First-principles data

SnSrBaSe<sub>4</sub> in Ama2
functional: r²SCAN+rVV10
number of 5p electrons per barium atom in filled states: 6.0
occupied Ba 5p band centre relative to the VBM: -11.94 eV
number of 5s electrons per tin atom in filled states: 1.2
occupied Sn 5s band centre relative to the VBM: -7.49 eV
number of 5p electrons per tin atom in filled states: 2.1
number of 4p electrons per selenium atom in filled states: 5.0

Nb4SnC2Bi in P-6m2
functional: r²SCAN
number of 2p electrons per carbon atom in filled states: 3.2
centroid of the occupied C 2p PDOS (E<sub>F</sub> = 0): -4.69 eV
number of 6s electrons per bismuth atom in filled states: 1.7
centroid of the occupied Bi 6s PDOS (E<sub>F</sub> = 0): -11.90 eV
number of 6p electrons per bismuth atom in filled states: 3.3
centroid of the occupied Bi 6p PDOS (E<sub>F</sub> = 0): -3.95 eV

Ga<sub>2</sub>Zn<sub>4</sub>Ag<sub>5</sub> in C2/m
functional: r²SCAN
number of 4p electrons per gallium atom in filled states: 3.0
centroid of the occupied Ga 4p PDOS (E<sub>F</sub> = 0): -3.83 eV

Al<sub>2</sub>PdIr<sub>2</sub>CrTi<sub>2</sub> in P-4m2
functional: r²SCAN
number of 4d electrons per palladium atom in filled states: 9.3
centroid of the occupied Pd 4d PDOS (E<sub>F</sub> = 0): -4.14 eV
number of 3p electrons per aluminum atom in filled states: 2.4
centroid of the occupied Al 3p PDOS (E<sub>F</sub> = 0): -3.98 eV

NpBiNa<sub>2</sub>Se<sub>4</sub> in P2/m
functional: r²SCAN+rVV10
number of 6s electrons per bismuth atom in filled states: 2.0
occupied Bi 6s band centre relative to the VBM: -10.98 eV
number of 6p electrons per bismuth atom in filled states: 2.2
number of 6d electrons per neptunium atom in filled states: 1.9
number of 5f electrons per neptunium atom in filled states: 4.2
occupied Np 5f band centre relative to the VBM: -0.56 eV

InY<sub>2</sub>S in R-3m
functional: r²SCAN+rVV10
number of 4d electrons per yttrium atom in filled states: 2.1
centroid of the occupied Y 4d PDOS (E<sub>F</sub> = 0): -2.73 eV
number of 5s electrons per indium atom in filled states: 1.2
centroid of the occupied In 5s PDOS (E<sub>F</sub> = 0): -5.34 eV
number of 5p electrons per indium atom in filled states: 2.2
centroid of the occupied In 5p PDOS (E<sub>F</sub> = 0): -1.65 eV

monoclinic TiK2Sb2Se6 in C2/m, #12
functional: r²SCAN+rVV10
number of 3p electrons per potassium atom in filled states: 6.0
occupied K 3p band centre relative to the VBM: -14.50 eV
number of 3d electrons per titanium atom in filled states: 2.6
occupied Ti 3d band centre relative to the VBM: -2.75 eV
number of 5s electrons per antimony atom in filled states: 1.9
occupied Sb 5s band centre relative to the VBM: -8.63 eV

BiSbS3 in Pnma
functional: r²SCAN+rVV10
number of 3p electrons per sulfur atom in filled states: 4.6
occupied S 3p band centre relative to the VBM: -2.31 eV

Eu(TeO3)Br in Pnma
functional: r²SCAN
number of 5p electrons per tellurium atom in filled states: 1.9
occupied Te 5p band centre relative to the VBM: -3.98 eV
number of 4p electrons per bromine atom in filled states: 5.4
occupied Br 4p band centre relative to the VBM: -1.04 eV
number of 2p electrons per oxygen atom in filled states: 4.9
occupied O 2p band centre relative to the VBM: -2.38 eV

In<sub>3</sub>AuCa<sub>4</sub> in P4/mmm
functional: r²SCAN
number of 5d electrons per gold atom in filled states: 9.8
centroid of the occupied Au 5d PDOS (E<sub>F</sub> = 0): -4.43 eV
number of 5s electrons per indium atom in filled states: 1.6
centroid of the occupied In 5s PDOS (E<sub>F</sub> = 0): -5.28 eV
number of 5p electrons per indium atom in filled states: 2.8
centroid of the occupied In 5p PDOS (E<sub>F</sub> = 0): -1.58 eV

CdTl<sub>2</sub>Br<sub>8</sub> in C2/m
functional: r²SCAN+rVV10
number of 6s electrons per thallium atom in filled states: 1.2
occupied Tl 6s band centre relative to the VBM: -5.94 eV
number of 6p electrons per thallium atom in filled states: 1.4
number of 4d electrons per cadmium atom in filled states: 10
occupied Cd 4d band centre relative to the VBM: -7.27 eV
number of 4p electrons per bromine atom in filled states: 5.3

Sc3SnCN in P-3m1
functional: r²SCAN
number of 2p electrons per carbon atom in filled states: 3.4
centroid of the occupied C 2p PDOS (E<sub>F</sub> = 0): -1.22 eV
number of 2p electrons per nitrogen atom in filled states: 4.3
centroid of the occupied N 2p PDOS (E<sub>F</sub> = 0): -4.01 eV

Zn<sub>2</sub>AgMg<sub>5</sub> in I4/mcm
functional: r²SCAN
number of 4d electrons per silver atom in filled states: 9.9
centroid of the occupied Ag 4d PDOS (E<sub>F</sub> = 0): -5.39 eV
number of 3d electrons per zinc atom in filled states: 10
centroid of the occupied Zn 3d PDOS (E<sub>F</sub> = 0): -7.75 eV

HfCoNiSn in F-43m
functional: r²SCAN
number of 5s electrons per tin atom in filled states: 1.3
centroid of the occupied Sn 5s PDOS (E<sub>F</sub> = 0): -9.22 eV
number of 5p electrons per tin atom in filled states: 3.1
centroid of the occupied Sn 5p PDOS (E<sub>F</sub> = 0): -4.41 eV

trigonal RbCdS2O8 in P-3, #147
functional: r²SCAN
number of 2p electrons per oxygen atom in filled states: 4.9
centroid of the occupied O 2p PDOS (E<sub>F</sub> = 0): -2.73 eV

Au<sub>4</sub>Sr<sub>2</sub>Ba<sub>5</sub> in C2/m
functional: r²SCAN
number of 5p electrons per barium atom in filled states: 6.0
centroid of the occupied Ba 5p PDOS (E<sub>F</sub> = 0): -14.51 eV
number of 5d electrons per gold atom in filled states: 9.9
centroid of the occupied Au 5d PDOS (E<sub>F</sub> = 0): -4.71 eV

Sn<sub>2</sub>Au<sub>2</sub>Ag in Immm
functional: r²SCAN
number of 4d electrons per silver atom in filled states: 9.8
centroid of the occupied Ag 4d PDOS (E<sub>F</sub> = 0): -4.91 eV
number of 5d electrons per gold atom in filled states: 9.6
centroid of the occupied Au 5d PDOS (E<sub>F</sub> = 0): -4.89 eV
number of 5s electrons per tin atom in filled states: 1.7
centroid of the occupied Sn 5s PDOS (E<sub>F</sub> = 0): -7.08 eV

Mn<sub>2</sub>La<sub>3</sub>C<sub>6</sub> in P6<sub>3</sub>/m
functional: r²SCAN
number of 2p electrons per carbon atom in filled states: 3.1
centroid of the occupied C 2p PDOS (E<sub>F</sub> = 0): -4.66 eV

PtPd<sub>2</sub>Mg<sub>8</sub> in C2/m
functional: r²SCAN
number of 4d electrons per palladium atom in filled states: 9.7
centroid of the occupied Pd 4d PDOS (E<sub>F</sub> = 0): -3.29 eV
number of 5d electrons per platinum atom in filled states: 9.5
centroid of the occupied Pt 5d PDOS (E<sub>F</sub> = 0): -3.37 eV

BiRhO3 in R3c
functional: r²SCAN
number of 2p electrons per oxygen atom in filled states: 4.9
occupied O 2p band centre relative to the VBM: -4.33 eV

NbAc<sub>2</sub>LiO<sub>6</sub> in P2<sub>1</sub>/c
functional: r²SCAN
number of 2p electrons per oxygen atom in filled states: 4.8
occupied O 2p band centre relative to the VBM: -1.60 eV

Cs<sub>2</sub>PbSe<sub>2</sub>O<sub>6</sub> in R-3m
functional: r²SCAN
number of 4p electrons per selenium atom in filled states: 2.2
occupied Se 4p band centre relative to the VBM: -4.89 eV
number of 2p electrons per oxygen atom in filled states: 4.9
occupied O 2p band centre relative to the VBM: -2.66 eV

TlAcGeS4 in P21/m
functional: r²SCAN+rVV10
number of 6s electrons per thallium atom in filled states: 1.9
occupied Tl 6s band centre relative to the VBM: -3.63 eV
number of 6p electrons per thallium atom in filled states: 0.8
number of 6d electrons per actinium atom in filled states: 1.7
number of 5f electrons per actinium atom in filled states: 0.5
occupied Ac 5f band centre relative to the VBM: -3.01 eV

Y<sub>4</sub>Te<sub>3</sub>Se in Cmmm
functional: r²SCAN+rVV10
number of 4d electrons per yttrium atom in filled states: 2.3
number of 5s electrons per tellurium atom in filled states: 1.6
centroid of the occupied Te 5s PDOS (E<sub>F</sub> = 0): -12.85 eV
number of 5p electrons per tellurium atom in filled states: 4.5
centroid of the occupied Te 5p PDOS (E<sub>F</sub> = 0): -4.49 eV
number of 4p electrons per selenium atom in filled states: 4.5

SrMn2C2 in I4/mmm
functional: r²SCAN
number of 3d electrons per manganese atom in filled states: 5.7
centroid of the occupied Mn 3d PDOS (E<sub>F</sub> = 0): -3.06 eV
number of 2p electrons per carbon atom in filled states: 3.6
centroid of the occupied C 2p PDOS (E<sub>F</sub> = 0): -4.13 eV

ZrHfCSe in P-3m1
functional: r²SCAN
number of 5d electrons per hafnium atom in filled states: 3.0
number of 4d electrons per zirconium atom in filled states: 2.9
centroid of the occupied Zr 4d PDOS (E<sub>F</sub> = 0): -3.49 eV
number of 2p electrons per carbon atom in filled states: 3.3
centroid of the occupied C 2p PDOS (E<sub>F</sub> = 0): -3.78 eV
number of 4p electrons per selenium atom in filled states: 4.5

C<sub>12</sub>H<sub>16</sub>CdN<sub>2</sub>O<sub>10</sub> in P-1
functional: r²SCAN+rVV10
number of 2p electrons per nitrogen atom in filled states: 3.6
occupied N 2p band centre relative to the VBM: -4.46 eV
number of 1s electrons per hydrogen atom in filled states: 0.5
occupied H 1s band centre relative to the VBM: -6.77 eV
number of 4d electrons per cadmium atom in filled states: 10
occupied Cd 4d band centre relative to the VBM: -6.25 eV

Na2Ta2(P2O7)3 in P63/m
functional: r²SCAN
number of 5d electrons per tantalum atom in filled states: 2.3
occupied Ta 5d band centre relative to the VBM: -4.91 eV
number of 3p electrons per phosphorus atom in filled states: 1.1
occupied P 3p band centre relative to the VBM: -5.28 eV
number of 2p electrons per oxygen atom in filled states: 5.0
occupied O 2p band centre relative to the VBM: -2.90 eV

GaZnYLa in F-43m
functional: r²SCAN
number of 5d electrons per lanthanum atom in filled states: 2.6
centroid of the occupied La 5d PDOS (E<sub>F</sub> = 0): -1.87 eV
number of 4f electrons per lanthanum atom in filled states: 0.2
centroid of the occupied La 4f PDOS (E<sub>F</sub> = 0): -0.95 eV
number of 4d electrons per yttrium atom in filled states: 2.0
centroid of the occupied Y 4d PDOS (E<sub>F</sub> = 0): -1.67 eV

BiPb<sub>3</sub>Pt in P4<sub>2</sub>/mnm
functional: r²SCAN+rVV10
number of 5d electrons per platinum atom in filled states: 9.0
centroid of the occupied Pt 5d PDOS (E<sub>F</sub> = 0): -3.34 eV
number of 6s electrons per lead atom in filled states: 1.8
centroid of the occupied Pb 6s PDOS (E<sub>F</sub> = 0): -8.16 eV
number of 6p electrons per lead atom in filled states: 2.2
centroid of the occupied Pb 6p PDOS (E<sub>F</sub> = 0): -3.02 eV

Ti2Fe3Si4 in Cmce
functional: r²SCAN
number of 3d electrons per titanium atom in filled states: 3.0
centroid of the occupied Ti 3d PDOS (E<sub>F</sub> = 0): -2.16 eV
number of 3d electrons per iron atom in filled states: 7.0
centroid of the occupied Fe 3d PDOS (E<sub>F</sub> = 0): -2.38 eV
number of 3p electrons per silicon atom in filled states: 3.0
centroid of the occupied Si 3p PDOS (E<sub>F</sub> = 0): -4.45 eV

Au<sub>2</sub>Ag<sub>3</sub>Cu<sub>2</sub> in Cmmm
functional: r²SCAN
number of 3d electrons per copper atom in filled states: 9.8
centroid of the occupied Cu 3d PDOS (E<sub>F</sub> = 0): -2.54 eV
number of 4d electrons per silver atom in filled states: 9.9
centroid of the occupied Ag 4d PDOS (E<sub>F</sub> = 0): -4.78 eV
number of 5d electrons per gold atom in filled states: 9.8
centroid of the occupied Au 5d PDOS (E<sub>F</sub> = 0): -4.68 eV